crystal; space group; theory; maximum TSM electromechanical coupling k² [%]; maximum e31,f of a clamped film [C m⁻²]; energy harvesting figure of merit in the optimum orientation [GPa]
copper tetraiodomercurate; No. 111; r²SCAN+rVV10 and r²SCAN; 8.4; 0.31; 1.1
AlGaMgTe4; No. 82; r²SCAN+rVV10 and r²SCAN; 0.5; 0.12; 0.17
magnesium indate; No. 91; DFT (r2SCAN); 0.0; 0.01; 0
TiFeRuGe; F-43m; DFT (r2SCAN); 0.0; 0.11; 0.03
ZnTiAs2O6; Cm; DFT (r2SCAN); 35.6; 1.53; 14.9
silicon(IV) selenide; No. 122; r²SCAN+rVV10 and r²SCAN; 0.3; 0.12; 0.18
WTe3O12; No. 3; DFT (r2SCAN); 3.6; 0.42; 2.1
Gd7LuO12; I212121; r²SCAN and HSE06; 0.0; 0.01; 0
SrGe3S4; Pm; DFT (r2SCAN); 2.5; 0.96; 3.8
Ge4Te3Se; R3m; r²SCAN+rVV10 and r²SCAN; 27.9; 3.63; 11.2
Ni3Zr3Sb4; No. 220; DFT (r2SCAN); 4.7; 1.34; 4.3
MoTiTe3F; No. 156; r²SCAN+rVV10 and HSE06; 2.0; 0.24; 0.86
YKSiS4; No. 4; DFT (r2SCAN); 1.0; 0.17; 0.43
MgCr5S8; I-4m2; r²SCAN+U and HSE06; 1.7; 0.26; 0.7
Al7YN8; No. 8; DFT (r2SCAN); 11.4; 1.28; 16.6
TaRuZnO6; No. 102; r²SCAN and HSE06; 1.4; 0.93; 2.9
gamma-indium(II) selenide; No. 160; r²SCAN+rVV10 and r²SCAN; 0.2; 0.04; 0
Al2La2GeS8; No. 36; DFT (r2SCAN); 3.6; 0.34; 0.9
Li2ZnSnS4; Pc; DFT (r2SCAN); 2.6; 0.27; 1.1
silicon monotelluride; No. 36; r²SCAN+rVV10 and r²SCAN; 3.5; 0.29; 0.9
Ag2GeTe2Se; Cmc21; r²SCAN+rVV10 and r²SCAN; 0.3; 0.12; 0.1
Na3SbS3; P213; DFT (r2SCAN); 1.5; 0.16; 0.25
chalcopyrite InAlAs2; I-42d; r²SCAN+rVV10 and r²SCAN; 0.0; 0.04; 0
chalcopyrite silver indium disulfide; No. 122; DFT (r2SCAN); 6.5; 0.40; 1.8